{"formula": "KYS2", "sg": "R-3m, #166", "case": "temperature: 600 K", "xc": "r2SCAN+rVV10", "heat-carrier mean free path (median) [nm]": 10, "median phonon group velocity (heat-carrying modes) [km/s]": 2.6, "thermal-conductivity-weighted median phonon lifetime [ps]": 3.7}
{"formula": "BaY2Si3O10", "sg": "P21/m, #11", "case": "temperature: 300 K", "xc": "DFT (r2SCAN)", "heat-carrier mean free path (median) [nm]": 25, "median phonon group velocity (heat-carrying modes) [km/s]": 2.7, "thermal-conductivity-weighted median phonon lifetime [ps]": 10}
{"formula": "Al3Te3I", "sg": "Pnma, #62", "case": "temperature: 300 K", "xc": "r2SCAN+rVV10", "heat-carrier mean free path (median) [nm]": 22, "median phonon group velocity (heat-carrying modes) [km/s]": 1.3, "thermal-conductivity-weighted median phonon lifetime [ps]": 15}
{"formula": "Cr2SeS3", "sg": "P3m1, #156", "case": "temperature: 300 K", "xc": "r2SCAN+rVV10", "heat-carrier mean free path (median) [nm]": 94, "median phonon group velocity (heat-carrying modes) [km/s]": 3.3, "thermal-conductivity-weighted median phonon lifetime [ps]": 20}
{"formula": "MoO3 (molybdenum trioxide)", "sg": "Pc, #7", "case": "temperature: 600 K", "xc": "DFT (r2SCAN)", "heat-carrier mean free path (median) [nm]": 3.7, "median phonon group velocity (heat-carrying modes) [km/s]": 2.9, "thermal-conductivity-weighted median phonon lifetime [ps]": 1.3}
{"formula": "AgTaWO6", "sg": "R3", "case": "at 600 K", "xc": "DFT (r2SCAN)", "heat-carrier mean free path (median) [nm]": 2.2, "median phonon group velocity (heat-carrying modes) [km/s]": 2.7, "thermal-conductivity-weighted median phonon lifetime [ps]": 0.88}
{"formula": "monoclinic Cu2SiS3", "case": "temperature: 300 K", "xc": "DFT (r2SCAN)", "heat-carrier mean free path (median) [nm]": 120, "median phonon group velocity (heat-carrying modes) [km/s]": 2.8, "thermal-conductivity-weighted median phonon lifetime [ps]": 36}
{"formula": "NaZnHP2O7", "sg": "P-1, #2", "case": "temperature: 300 K", "xc": "DFT (r2SCAN)", "heat-carrier mean free path (median) [nm]": 11, "median phonon group velocity (heat-carrying modes) [km/s]": 3.0, "thermal-conductivity-weighted median phonon lifetime [ps]": 3.2}
{"formula": "CuZn2(PO4)2", "sg": "P-1", "case": "at 600 K", "xc": "DFT (r2SCAN)", "heat-carrier mean free path (median) [nm]": 20, "median phonon group velocity (heat-carrying modes) [km/s]": 2.9, "thermal-conductivity-weighted median phonon lifetime [ps]": 4.9}
{"formula": "RbGd2CuSe4", "sg": "Cmcm", "case": "at 600 K", "xc": "r2SCAN+rVV10", "heat-carrier mean free path (median) [nm]": 16, "median phonon group velocity (heat-carrying modes) [km/s]": 1.8, "thermal-conductivity-weighted median phonon lifetime [ps]": 7.8}
{"formula": "CaZr(BO3)2 (calcium zirconium borate)", "sg": "R-3, #148", "case": "temperature: 300 K", "xc": "DFT (r2SCAN)", "heat-carrier mean free path (median) [nm]": 23, "median phonon group velocity (heat-carrying modes) [km/s]": 3.4, "thermal-conductivity-weighted median phonon lifetime [ps]": 5.9}
{"formula": "Zr2Te", "sg": "Pnma, #62", "case": "temperature: 300 K", "xc": "DFT (r2SCAN)", "heat-carrier mean free path (median) [nm]": 41, "median phonon group velocity (heat-carrying modes) [km/s]": 2.4, "thermal-conductivity-weighted median phonon lifetime [ps]": 16}
{"formula": "NaScGe2O6 pyroxene", "case": "temperature: 300 K", "xc": "DFT (r2SCAN)", "heat-carrier mean free path (median) [nm]": 13, "median phonon group velocity (heat-carrying modes) [km/s]": 3.0, "thermal-conductivity-weighted median phonon lifetime [ps]": 3.7}
{"formula": "LaBiSnO6", "sg": "P-31c", "case": "at 300 K", "xc": "DFT (r2SCAN)", "heat-carrier mean free path (median) [nm]": 38, "median phonon group velocity (heat-carrying modes) [km/s]": 2.4, "thermal-conductivity-weighted median phonon lifetime [ps]": 14}
{"formula": "Sr2Bi2Te5", "sg": "P-3m1, #164", "case": "temperature: 300 K", "xc": "r2SCAN+rVV10", "heat-carrier mean free path (median) [nm]": 21, "median phonon group velocity (heat-carrying modes) [km/s]": 1.3, "thermal-conductivity-weighted median phonon lifetime [ps]": 14}
{"formula": "SrCaMgSbAs", "sg": "Cmc21, #36", "case": "temperature: 300 K", "xc": "r2SCAN+rVV10", "heat-carrier mean free path (median) [nm]": 30, "median phonon group velocity (heat-carrying modes) [km/s]": 2.1, "thermal-conductivity-weighted median phonon lifetime [ps]": 12}
{"formula": "CaMg2SbN", "sg": "P4/mmm, #123", "case": "temperature: 600 K", "xc": "DFT (r2SCAN)", "heat-carrier mean free path (median) [nm]": 3.5, "median phonon group velocity (heat-carrying modes) [km/s]": 3.1, "thermal-conductivity-weighted median phonon lifetime [ps]": 1.5}
{"formula": "ZnCo4O8", "sg": "C2/m", "case": "at 300 K", "xc": "r2SCAN+U", "heat-carrier mean free path (median) [nm]": 10, "median phonon group velocity (heat-carrying modes) [km/s]": 4.0, "thermal-conductivity-weighted median phonon lifetime [ps]": 2.7}
{"formula": "RhSeF", "sg": "C2/m, #12", "case": "temperature: 600 K", "xc": "r2SCAN+rVV10", "heat-carrier mean free path (median) [nm]": 17, "median phonon group velocity (heat-carrying modes) [km/s]": 2.4, "thermal-conductivity-weighted median phonon lifetime [ps]": 6.7}
{"formula": "CaZn2WN4", "sg": "Pmn21, #31", "case": "temperature: 300 K", "xc": "DFT (r2SCAN)", "heat-carrier mean free path (median) [nm]": 91, "median phonon group velocity (heat-carrying modes) [km/s]": 2.8, "thermal-conductivity-weighted median phonon lifetime [ps]": 28}
{"formula": "MgZn2WN4", "sg": "I-42m", "case": "at 300 K", "xc": "DFT (r2SCAN)", "heat-carrier mean free path (median) [nm]": 230, "median phonon group velocity (heat-carrying modes) [km/s]": 3.3, "thermal-conductivity-weighted median phonon lifetime [ps]": 65}
{"formula": "ZnAs2O4 (zinc metaarsenite)", "sg": "P42/mbc, #135", "case": "temperature: 600 K", "xc": "DFT (r2SCAN)", "heat-carrier mean free path (median) [nm]": 7.0, "median phonon group velocity (heat-carrying modes) [km/s]": 2.4, "thermal-conductivity-weighted median phonon lifetime [ps]": 2.9}
{"formula": "SnTeSe4", "sg": "P2/m, #10", "case": "temperature: 300 K", "xc": "r2SCAN+rVV10", "heat-carrier mean free path (median) [nm]": 36, "median phonon group velocity (heat-carrying modes) [km/s]": 1.8, "thermal-conductivity-weighted median phonon lifetime [ps]": 16}
{"formula": "RuOF3", "sg": "P212121, #19", "case": "temperature: 300 K", "xc": "DFT (r2SCAN)", "heat-carrier mean free path (median) [nm]": 25, "median phonon group velocity (heat-carrying modes) [km/s]": 2.4, "thermal-conductivity-weighted median phonon lifetime [ps]": 9.5}